First-principles data

With SevenNet-0 (machine-learned potential), we obtain for BeNa2GeO4 (I-4) a unit cell volume (16 atoms) of 185.8 Å³. With MACE-MPA-0+D3(BJ) (machine-learned potential), we obtain for ZrSn2S6 (R-3) a unit cell volume (hexagonal axes) of 601.1 Å³, a number of atoms in the cell of 27 and a volume per atom of 22.26 Å³. Calculations on NbV2Mo3 (C2/m) with HISS yield a unit cell volume (Z = 2) of 179.2 Å³. With r2SCAN+rVV10, we obtain for Ru2Co (C2/c) a unit cell volume of 150.2 Å³ and a number of atoms in the cell of 12. Calculations on CdMoF6 (R-3) with WC yield a unit cell volume (hexagonal axes) of 345.0 Å³, a number of formula units Z of 3 and a volume per atom of 14.37 Å³. With DFT (PBEsol), we obtain for ordered Cs0.25Rb0.25Li0.5Cl (Amm2) a unit cell volume (16 atoms) of 437.1 Å³ and a volume per atom of 27.32 Å³. With DFT (r2SCAN), we obtain for RbKHgSb (P-6m2) a unit cell volume (8 atoms) of 311.3 Å³ and a volume per atom of 38.91 Å³. Calculations on SrGeN2 (I-42d) with hybrid DFT (HSE06) yield a unit cell volume of 228.7 Å³ and a number of formula units Z of 4. Calculations on V5B2S2 (Cmce) with DFT (PBEsol) yield a unit cell volume (Z = 4) of 392.0 Å³. With r2SCAN+SOC, we obtain for Ta2TiMoP4 (P3m1) a unit cell volume (Z = 1) of 122.7 Å³ and a volume per atom of 15.34 Å³. With DFT-LDA, we obtain for strontium hexafluoroplumbate (R-3) a unit cell volume (hexagonal axes, Z = 3) of 302.2 Å³. Calculations on rubidium hexafluorosilicate (Fm-3m) with PET-MAD-S 1.6 (machine-learned potential) yield a unit cell volume of 593.9 Å³ and a number of atoms in the cell of 36. Calculations on V9Ti2Re (Cmmm) with hybrid DFT (HSE06) yield a unit cell volume (Z = 2) of 330.1 Å³. With DFT-LDA, we obtain for ZrSnSe3Te (P3m1) a unit cell volume of 152.9 Å³, a number of formula units Z of 1 and a volume per atom of 25.48 Å³. Calculations on Na2InH5 (P4/mmm) with N12 yield a unit cell volume of 116.3 Å³ and a number of formula units Z of 1. With DFT (r2SCAN), we obtain for MnNiZn (P4mm) a unit cell volume of 152.5 Å³ and a number of formula units Z of 4. With PET-OMat-S (machine-learned potential), we obtain for NbWMo (I4mm) a unit cell volume of 100.1 Å³ and a number of formula units Z of 2. With PET-MAD-S 1.6 (machine-learned potential), we obtain for Ca2YMg3 (P4/mmm) a unit cell volume (Z = 1) of 181.7 Å³. Calculations on CsGaAsH (P3m1) with DFT (PBEsol) yield a unit cell volume (4 atoms) of 95.28 Å³. Calculations on BaNiPbSn3 (Cmcm) with DFT (PBE) yield a unit cell volume (24 atoms) of 642.2 Å³. With DFT (PBE), we obtain for Ba2PbSn3O9 (P4/mmm) (remark: doubtful) a unit cell volume (15 atoms) of 215.1 Å³. With r2SCANh, we obtain for NaCrO(AsO4) (C2/c) a unit cell volume (Z = 4) of 360.3 Å³. With PET-OMat-S (machine-learned potential), we obtain for TiCo2NiAl2 (Amm2) a unit cell volume of 148.1 Å³ and a number of formula units Z of 2. With Stillinger-Weber (force field), we obtain for ordered CdSe0.5Te0.5 (R3m) a unit cell volume (hexagonal axes, 12 atoms) of 368.8 Å³.